First-principles data

[PBEsol] TiGe (space group F4̄3m): cell volume V (Z = 4) = 192.2 Å³
[r2SCAN] BiMn2O5 (space group Pbam): cell volume V = 369.6 Å³, number of atoms in the cell = 32, volume per atom = 11.55 Å³
[r2SCAN] BaGdCo₂O₅ (space group P4/mmm): cell volume V (Z = 1) = 114.0 Å³
[r2SCAN] RhPd₈Ag₂ (space group C2/m): cell volume V = 335.9 Å³, number of formula units Z = 2
[rev-vdW-DF2] BiSbTe₃ (space group R3m): cell volume V (hexagonal axes) = 505.6 Å³, number of atoms in the cell = 15, volume per atom = 33.71 Å³
[PET-OMat-S (machine-learned potential)] HfNbVIrO₈ (space group Pmmm): cell volume V (Z = 1) = 141.3 Å³
[vdW-DF3-opt1] sodium yttrium oxide (space group I4₁/amd): cell volume V = 214.2 Å³, number of atoms in the cell = 16, volume per atom = 13.38 Å³
[r²SCAN+U] Mg₆FeO₈ (space group Fm3̄m): cell volume V = 582.0 Å³, number of atoms in the cell = 60
[r2SCAN] V2Rh3Ir3 (space group Amm2): cell volume V = 217.4 Å³, number of formula units Z = 2
[PET-OMat-S (machine-learned potential)] MgNi₄S₈ (space group R3̄m): cell volume V (hexagonal axes, Z = 3) = 698.8 Å³
[r2SCAN] Zr₄NbN₄ (space group I4/m): cell volume V = 234.3 Å³, number of atoms in the cell = 18
[r2SCAN] KRb₂Cu₃P₂ (space group R3̄m): cell volume V (hexagonal axes, Z = 3) = 604.8 Å³
[MACE-MPA-0 (machine-learned potential)] RuNiAl₂ (space group P4/mmm): cell volume V = 51.61 Å³, number of atoms in the cell = 4
[HSE06+D3] Zn₂F₃I (space group Cm): cell volume V = 285.2 Å³, number of formula units Z = 2
[PBE] Pb₂AsNbO₆ (space group Amm2): cell volume V (20 atoms) = 325.4 Å³
[r²SCAN+rVV10] Cs₃La₂Bi₃ (space group Pmmn): cell volume V (16 atoms) = 785.6 Å³
[HSEsol] Pb₃SnTe₄ (space group Pm3̄m): cell volume V = 262.6 Å³, number of atoms in the cell = 8, volume per atom = 32.83 Å³
[PET-MAD-S 1.6 (machine-learned potential)] HfWAu₈ (space group Cmmm): cell volume V (Z = 2) = 354.4 Å³, volume per atom = 17.72 Å³
[r²SCAN+U] MnVF₅ (space group C2/c): cell volume V = 366.0 Å³, number of formula units Z = 4
[PBEsol] CaLa₂RhO₆ (space group R3̄): cell volume V (hexagonal axes) = 400.9 Å³, number of formula units Z = 3
[r²SCAN+U] Cu2B2O5 (space group C2/m): cell volume V (36 atoms) = 418.0 Å³
[r²SCAN+SOC] AgInSTe (space group I2₁2₁2₁): cell volume V (Z = 4) = 463.0 Å³, volume per atom = 28.94 Å³
[GFN1-xTB (tight binding)] AlIn2GaN4 (space group Cm): cell volume V = 236.7 Å³, number of atoms in the cell = 16, volume per atom = 14.80 Å³
[r2SCAN] Cu₂MgHfO₄ (space group P2/m): cell volume V = 99.76 Å³, number of formula units Z = 1